{"compound": "MoH3F3", "space_group": "R3m, No. 160", "method": "MACE-MPA-0+D3(BJ) (machine-learned potential)", "remark": "doubtful: it relaxed to a cell whose proportions differ from the given one's by over 8%", "volume of the unit cell (hexagonal axes, Z = 3) [Å³]": 197.7}